Computed values

Sc2O2S [P63/mmc] | derived from AMSET without the carriers' screening of phonons (r2SCAN's bands fitted to HSE06's, with spin-orbit coupling), and from the phonons' Boltzmann equation (r2SCAN+rVV10) | peak figure of merit with electrons at 600 K for the lattice scaled from 300 K 0.0393
YAlSe3 [Ama2] | r2SCAN+rVV10 | exfoliation energy 10.2 meV/Å² | exfoliation energy 27 meV/atom | exfoliation energy from a better stacking 14.4 meV/Å² | layer ionisation energy 6.67 eV | layer electron affinity 4.35 eV
B0.6Al0.4O1.5 deposited on GaN | r2SCAN with hybrid band edges (remark: a learned potential made the glass) | hole barrier 1.485 eV
Sr7Zr(BO3)6 [R-3], La incorporated on the Sr sublattice, 3a (0, 0, 0) | r2SCAN with HSE06 band edges (remark: further charges may be stable) | transition level above valence band (+1/0) 4.33 eV | transition level below conduction band (+1/0) 1.53 eV
Hf5Si3(10-10) [P63/mcm] on top of VB(010) [Cmcm] | r2SCAN+rVV10 | work of separation 4.79 J/m² | shortest distance across 2.55 Å | contact potential 0.08 eV
ordered Ge1.5Si1.5N4 [R3], biaxially strained by +0.75% in the (0001) plane | DD-r2SCANH | calculated smallest direct gap 5.105 eV
Ni4Zn3Ga [Pmma] | r2SCAN | field gradient Vzz (Ga) -2.19 ×10²¹ V/m² | field gradient's asymmetry (Ga) 0.20 | quadrupole coupling size (Ga) 9.05 MHz | highest NQR line (Ga) 4.56 MHz
Be3Al2B3P3O18 [P-62c] | HSE06 | Young's modulus in HSE06 266 GPa | shear modulus in HSE06 104 GPa | bulk modulus in HSE06 200 GPa | Young's modulus over density 94.8 GPa cm³/g
Ba5TeS4 [C2/m] | r2SCAN+rVV10 | energy of formation -2.4 eV/atom
Bi4Si3O12 [I-43d] | r2SCAN+rVV10 | bulk modulus 73 GPa
CaFe2O4-type strontium yttrium oxide, inner-shell 3d electrons of Y atoms, reference: yttrium, in space group 194 | r2SCAN | binding energy from the valence band top 154.56 eV | binding energy shift -1.24 eV | initial state part of the shift -3.62 eV | screening part of the shift 2.38 eV
CaFe2O4-type magnesium aluminum oxide, Mg-site vacancy | HSE06 (remark: further charges may be stable) | transition level above valence band (+2/0) 0.85 eV | transition level below conduction band (+2/0) 6.28 eV | transition level above valence band (0/-2) 1.32 eV | transition level below conduction band (0/-2) 5.81 eV
Sc4GeS3 [P4/mmm], spin-orbit: if heavy | r2SCAN with the coupling to phonons | Sommerfeld coefficient γ in r2SCAN, with any correction for spin-orbit coupling 12.21 mJ/(mol K²)
TaPdPt4 [C2/m] | r2SCAN | mean Bader basin volume (Ta) 11.7 Å³ | mean Bader basin volume (Pd) 14.2 Å³ | mean Bader basin volume (Pt) 16.7 Å³
ordered Zn0.2Hg0.8Se [I-4m2] | HSE06 | calculated band gap 0.2 eV
B2 DyAl | r2SCAN | colour CIELAB (L*) 84 | colour CIELAB (a*) -3 | colour CIELAB (b*) 4 | colour CIELAB (C*) 5
Ta3O8 [Pmma], -0.75% uniaxial strain along [010] | PBEsol | density of states within about 0.4 eV of the Fermi level 0.422 states/eV per atom | energy relative to the unstrained cell 1.288 meV/atom | uniaxial stress, positive in tension -4.203 GPa
AgNb3O8 [Ibam] | r2SCAN + spin-orbit coupling | valence spin splitting 0.00 meV | valence spin splitting coefficient α 0.00 eV Å | conduction spin splitting 0.00 meV | conduction spin splitting coefficient α 0.00 eV Å
Li8MnO6 [R-3] | r2SCAN+U | volume 8 Å³/atom
cubic palladium diselenide | r2SCAN | nearest neighbours (Se–Se) 2.39 Å | nearest neighbours (Pd–Se) 2.62 Å
Hf2FeGa [P4/mmm] | r2SCAN | volume 17 Å³/atom
CuZnGaSe3 [Cm], Mg incorporated on the Ga sublattice | r2SCAN with HSE06 band edges | unpaired electrons (charge 0) 1 | unpaired electrons (charge -1) 0.00
LiGaPb2O6 [P-31m], In incorporated on the Pb sublattice, 1 of 6 replaced | PBEsol | lattice constant a 5.387 Å | lattice constant c 4.682 Å | mean distance from the doped site to its 6 nearest neighbours 2.187 Å | change in volume per atom -0.711 %
Ti2Mn2Ir2AlSi [P-4m2] | r2SCAN | quadrupole coupling size (Al) 0.727 MHz | highest NQR line (Al) 0.198 MHz
NbSnS2Se2 [P-3m1], biaxially strained by -2.4% in the (0001) plane | rVV10 | lowest optical phonon at the zone centre (negative if imaginary) 29.08 cm⁻¹
Ba7Cu3H17 [P31c] | r2SCAN shifted to the HSE06 gap | calculated onset above band gap 0.48 eV | onset of direct absorption at 10 per μm 3.44 eV | direct absorption at 589 nm 0.00 per μm | efficiency of an ideal solar cell 0.5 μm thick by direct absorption 5.3 %
YbTcSi2O7 [C2] | r2SCAN | nearest neighbours (Si–O) 1.62 Å | nearest neighbours (Tc–O) 2.01 Å | nearest neighbours (Yb–O) 2.21 Å
Cs4PbF6 [R-3c] | r2SCAN | electrons per atom (filled shells, Cs 5p) 5.9 | band centre from the valence band top (filled shells, Cs 5p) -6.63 eV | electrons per atom (filled shells, Pb 6s) 1.8 | band centre from the valence band top (filled shells, Pb 6s) -4.78 eV | electrons per atom (filled shells, Pb 6p) 0.8 | band centre from the valence band top (filled shells, Pb 6p) -3.23 eV
Ca2Pt4AuGe3 [P-4m2] | r2SCAN | electrons per atom (filled shells, Ge 4p) 3.0 | band centre from the Fermi level (filled shells, Ge 4p) -4.04 eV
Na4BaO3 [Cc] | r2SCAN shifted to the HSE06 gap | refractive index at long wavelengths 1.74 | electronic permittivity 3.02 | refractive index at 589 nm 1.80 | birefringence at long wavelengths 0.042 | birefringence at 589 nm 0.050 | Abbe number 16
Fe2ZnGa [P4/mmm] | r2SCAN | net moment 0.0 μB/atom
Pr4Rh3Cu [Pmm2] | r2SCAN+rVV10 (remark: 4f moments left out) | net moment 0.0 μB/atom